DFT results

LuAlCO [P3m1], element: Al by PBEsol, harmonic -> single-axis r.m.s. vibration amplitude of aluminum at 298 K calculated with the PBEsol functional 0.061 Å